First-principles data

With r2SCAN+rVV10 with HSE06 band edges, we obtain for I4/mmm Ba2ZrO4(001) on P-4m2 InGaAs2(001) [zincblende (100)] a VBM of Ba2ZrO4 relative to InGaAs2 of -2.66 eV and a CBM of Ba2ZrO4 relative to InGaAs2 of 1.39 eV. Calculations on the tetragonal InGaSb2(100) [zincblende (110)]/hexagonal MoSe2(0001) interface with r2SCAN+rVV10 with HSE06 band edges yield a VBM of InGaSb2 relative to MoSe2 of 0.840 eV and a CBM of InGaSb2 relative to MoSe2 of -0.449 eV. Calculations on the cubic Gd2O3(110)/cubic Cu3NbSe4(110) interface with r2SCAN+rVV10 with HSE06 band edges (remark: 4f levels left out) yield a VBM of Gd2O3 relative to Cu3NbSe4 of -1.55 eV and a CBM of Gd2O3 relative to Cu3NbSe4 of 1.69 eV. With r2SCAN+rVV10 with HSE06 band edges, we obtain for the monoclinic Sr2B2O5(101)/trigonal BaSb2O6(10-11) interface a VBM of Sr2B2O5 relative to BaSb2O6 of 1.09 eV and a CBM of Sr2B2O5 relative to BaSb2O6 of 2.39 eV. Calculations on the zinc-blende AlSb(110)/monoclinic ScTaO4(110) interface with r2SCAN+rVV10 with HSE06 band edges yield a VBM of AlSb relative to ScTaO4 of 4.02 eV and a CBM of AlSb relative to ScTaO4 of -0.22 eV. With r2SCAN+rVV10 with HSE06 band edges, we obtain for the orthorhombic MgGeN2(010)/tetragonal SrMoO4(001) interface a VBM of MgGeN2 relative to SrMoO4 of 1.28 eV and a CBM of MgGeN2 relative to SrMoO4 of 0.26 eV. With r2SCAN+rVV10 with HSE06 band edges, we obtain for the zinc-blende ZnTe(110)/hexagonal ScAl3C3(0001) interface a VBM of ZnTe relative to ScAl3C3 of 0.03 eV and a CBM of ZnTe relative to ScAl3C3 of 1.34 eV. Calculations on the triclinic Ca2V2O7(101)/ferroelectric orthorhombic HfO2(100) interface, fit 2 with r2SCAN+rVV10 with HSE06 band edges yield a VBM of Ca2V2O7 relative to HfO2 of 0.132 eV and a CBM of Ca2V2O7 relative to HfO2 of -1.40 eV. Calculations on the cubic KMgF3(100)/hexagonal CuAlO2(10-10) interface with r2SCAN+rVV10 with HSE06 band edges yield a VBM of KMgF3 relative to CuAlO2 of -4.51 eV and a CBM of KMgF3 relative to CuAlO2 of 1.79 eV. With r2SCAN+rVV10 with HSE06 band edges, we obtain for I-42d AgAlTe2(110) on I-42d AgGaTe2(110) (remark: not checked against measurements) a VBM of AgAlTe2 relative to AgGaTe2 of -0.28 eV and a CBM of AgAlTe2 relative to AgGaTe2 of 0.62 eV. With r2SCAN+rVV10 with HSE06 band edges, we obtain for the cubic Rb3AuO(100)/cubic MgS(100) interface a VBM of Rb3AuO relative to MgS of 0.81 eV and a CBM of Rb3AuO relative to MgS of -2.05 eV. With HSE06, we obtain for F-43m AlP(110) on P-4m2 InGaP2(112) [zincblende (110)] (remark: not checked against measurements) a VBM of AlP relative to InGaP2 of -0.78 eV and a CBM of AlP relative to InGaP2 of -0.31 eV. Calculations on P-4m2 InGaP2(100) [zincblende (110)] on P63/mmc CaIn2P2(10-10) with r2SCAN+rVV10 with HSE06 band edges yield a VBM of InGaP2 relative to CaIn2P2 of -1.35 eV and a CBM of InGaP2 relative to CaIn2P2 of -0.71 eV. Calculations on the tetragonal InGaP2(112) [zincblende (110)]/cubic Ge(110) interface, fit 2 with r2SCAN+rVV10 (remark: not checked against measurements) yield a VBM of InGaP2 relative to Ge of -0.81 eV and a CBM of InGaP2 relative to Ge of 0.21 eV. Calculations on the tetragonal Sr4As2O(001)/cubic SiC2N4(100) interface with r2SCAN+rVV10 with HSE06 band edges yield a VBM of Sr4As2O relative to SiC2N4 of 3.15 eV and a CBM of Sr4As2O relative to SiC2N4 of -0.665 eV. With r2SCAN+rVV10 with HSE06 band edges, we obtain for the pyrochlore Ca2Ta2O7(110)/cubic GaP(110) interface a VBM of Ca2Ta2O7 relative to GaP of -1.64 eV and a CBM of Ca2Ta2O7 relative to GaP of -0.14 eV. With r2SCAN+rVV10 with HSE06 band edges, we obtain for P3221 SiO2(10-11) on Pmc21 ScAlN2(010) [wurtzite (10-10)], fit 4 a VBM of SiO2 relative to ScAlN2 of -3.24 eV and a CBM of SiO2 relative to ScAlN2 of 0.417 eV. Calculations on the cubic ZnSe(100)/tetragonal InGaAs2(001) [zincblende (100)] interface, fit 3 with r2SCAN+rVV10 (remark: not checked against measurements) yield a VBM of ZnSe relative to InGaAs2 of -0.46 eV and a CBM of ZnSe relative to InGaAs2 of 1.08 eV. With HSE06, we obtain for the tetragonal Si3Ge(112) [diamond structure (110)]/tetragonal ZnSiAs2(110) interface (remark: not checked against measurements) a VBM of Si3Ge relative to ZnSiAs2 of 0.32 eV and a CBM of Si3Ge relative to ZnSiAs2 of -0.53 eV. Calculations on P63/mmc MoSe2(0001) on Pn-3m Cu2O(111) with r2SCAN+rVV10 with HSE06 band edges yield a VBM of MoSe2 relative to Cu2O of -0.09 eV and a CBM of MoSe2 relative to Cu2O of -0.65 eV. With r2SCAN+rVV10 with HSE06 band edges, we obtain for the TiSi2-type RuAl2(001)/cubic GaAs(111)B interface a VBM of RuAl2 relative to GaAs of 0.649 eV and a CBM of RuAl2 relative to GaAs of -0.0626 eV. With r2SCAN+rVV10 with HSE06 band edges, we obtain for the orthorhombic KAuO2(001)/tetragonal KInTe2(110) interface a VBM of KAuO2 relative to KInTe2 of -0.94 eV and a CBM of KAuO2 relative to KInTe2 of 0.35 eV. Calculations on R-3m Ca2AsI(10-14) on F-43m InSb(110) with r2SCAN+rVV10 with HSE06 band edges yield a VBM of Ca2AsI relative to InSb of -0.656 eV and a CBM of Ca2AsI relative to InSb of 1.36 eV. Calculations on the cubic CuBr(110)/tetragonal InGaAs2(112) [zincblende (110)] interface with r2SCAN+rVV10 with HSE06 band edges (remark: not checked against measurements) yield a VBM of CuBr relative to InGaAs2 of -0.59 eV and a CBM of CuBr relative to InGaAs2 of 1.03 eV. With r2SCAN+rVV10 with HSE06 band edges, we obtain for the tetragonal CuGaSe2(110)/tetragonal SnO(001) interface a VBM of CuGaSe2 relative to SnO of -0.31 eV and a CBM of CuGaSe2 relative to SnO of 0.81 eV. Calculations on the cubic InAs(110)/cubic K2Se(110) interface with r2SCAN+rVV10 with HSE06 band edges yield a VBM of InAs relative to K2Se of 1.33 eV and a CBM of InAs relative to K2Se of -1.34 eV. As measured, the interface of GaAs with CuBr has a valence band offset of 0.85 eV (GaAs's edge is the higher, photoemission) and a conduction band offset of 0.74 eV (CuBr's edge is the higher, photoemission). Calculations on F-43m CuBr(110) on F-43m GaAs(110) with HSE06 (remark: not checked against measurements) yield a VBM of CuBr relative to GaAs of -0.44 eV and a CBM of CuBr relative to GaAs of 0.41 eV. With r2SCAN+rVV10 with HSE06 band edges, we obtain for the rhombohedral Fe2O3(01-12)/orthorhombic LaFeO3(110) interface a VBM of Fe2O3 relative to LaFeO3 of 0.22 eV and a CBM of Fe2O3 relative to LaFeO3 of 0.01 eV. With r2SCAN+rVV10 with HSE06 band edges, we obtain for the cubic GaP(110)/HfO2(010) (Pbca) interface a VBM of GaP relative to HfO2 of 3.49 eV and a CBM of GaP relative to HfO2 of -0.309 eV. Calculations on the orthorhombic KO(110)/cubic ZnS(110) interface with r2SCAN+rVV10 with HSE06 band edges yield a VBM of KO relative to ZnS of 1.33 eV and a CBM of KO relative to ZnS of 2.17 eV. With r2SCAN+rVV10 with HSE06 band edges, we obtain for the antiperovskite Na3OCl(100)/zinc-blende AlSb(100) interface, fit 2 a VBM of Na3OCl relative to AlSb of -1.28 eV and a CBM of Na3OCl relative to AlSb of 0.823 eV. Calculations on the tetragonal Y2Ge2O7(100)/rhombohedral LaSb5O12(10-11) interface with r2SCAN+rVV10 with HSE06 band edges yield a VBM of Y2Ge2O7 relative to LaSb5O12 of -1.05 eV and a CBM of Y2Ge2O7 relative to LaSb5O12 of 0.0793 eV.